{"formula": "Ba3Ta2O7", "sg": "Cmmm", "xc": "r²SCAN+rVV10", "volume [Å³/atom]": 18.3}
{"formula": "LaCu2SbAs", "sg": "P4/nmm", "xc": "r²SCAN", "nearest neighbours (Cu–As) [Å]": 2.48, "nearest neighbours (Cu–Sb) [Å]": 2.56, "nearest neighbours (La–As) [Å]": 3.24}
{"formula": "BiSe2", "sg": "C2/m", "xc": "r²SCAN+rVV10", "electron mass (along b) [m_e]": 0.24, "electron mass (along a) [m_e]": 0.26, "electron mass (normal to the ab plane) [m_e]": 0.54}
{"formula": "scheelite-type CsTcO4", "case": "(001) surface plane, film 13.9 angstroms in thickness", "xc": "HSE06", "computed band gap [eV]": 5.28}
{"formula": "TlCu4S3", "sg": "P4/mmm", "case": "(001) surface", "xc": "PBEsol", "work function [eV]": 3.68}
{"formula": "CoTeO3", "sg": "Pnma", "xc": "r²SCAN", "density [g/cm³]": 6.51, "energy above competing phases [meV/atom]": 76, "cohesive energy [eV/atom]": 4.18}
{"formula": "TiHg", "sg": "P4/mmm", "case": "(101) surface plane, film 14.4 angstroms in thickness", "xc": "r²SCAN", "remark": "doubtful", "net moment [μB/atom]": 0.61}
{"formula": "NiPt", "sg": "R-3m", "xc": "r²SCAN", "bulk modulus [GPa]": 222}